DFT results

Rb₃PaPu₂Se₆ (C2/m, no. 12) | r2SCAN+rVV10 | orbital-resolved DOS at EF for Pa 6d (eV⁻¹ per Pa atom): 0.32 | orbital-resolved DOS at EF for Pa 5f (eV⁻¹ per Pa atom): 0.79 | orbital-resolved DOS at EF for Pu 6d (eV⁻¹ per Pu atom): 0.16 | orbital-resolved DOS at EF for Pu 5f (eV⁻¹ per Pu atom): 3.92 | orbital-resolved DOS at EF for Se 4p (eV⁻¹ per Se atom): 0.023
Sr₃Au₃Sn₂ (Cmcm, no. 63) | r2SCAN meta-GGA | shortest Au–Sn distance: 2.76 Å | shortest Sr–Au distance: 3.33 Å
La₃YO₆ (R3̄, no. 148), Cl at the O position (ClO), Wyckoff site 18f, x = 0.03, y = 0.21, z = 0.41 | r2SCAN with HSE06 band edges | number of unpaired electrons per defect of charge +1: 0.00 | number of unpaired electrons per defect of charge 0: 1
CaSiF6 (R-3) | r2SCAN meta-GGA | elastic constant C11: 34.6 GPa | elastic constant C12: -17.3 GPa | elastic constant C13: 12.2 GPa | elastic constant C33: 53.7 GPa | elastic constant C44: 37.9 GPa | elastic constant C14: -19.6 GPa
tetragonal LaVO₄, at 300 kelvin | r2SCAN meta-GGA | median mean free path of heat-carrying phonons: 37 nm | v_median of heat-carrying phonons: 3.4 km/s | median relaxation time of heat-carrying phonons: 10 ps
Sr₂CoPtN (P4/mmm, no. 123) | r2SCAN meta-GGA | shear elastic modulus: 40.4 GPa | Young modulus: 103 GPa | Poisson's ratio ν: 0.28 | ρ_calc: 7.28 g/cm3 | K: 75.5 GPa | A^U: 1.4
WCoNi2Al4 (P4/mmm) | r2SCAN+SOC | calculated E_gap: 0.0 eV
C17H18N2O3 (P-1) | HSE06 hybrid DFT | calculated smallest valence-to-conduction band separation at the same k-point: 3.32 eV | calculated band gap with SOC: 3.23 eV
CaCo₂Si₂ (I4/mmm, no. 139), (001) surface, terminated by Si over 2 Co | r2SCAN meta-GGA | WF: 4.8 eV
KLiTe (P6₃/mmc, no. 194) | HSE06+D3 | E_form: -1.2 eV atom⁻¹
Li₄Mn₃V(PO₄)₄ (Pm, no. 6) | r2SCAN+U | CBM effective mass: 0.56 m0
Fm-3m NdSb(100) on Fm-3m ZrN(100) | r2SCAN+rVV10 | work of separation: 1.44 J/m^2 | minimum interfacial distance: 2.77 Å | ΔΦ (film relative to the substrate): 1.81 eV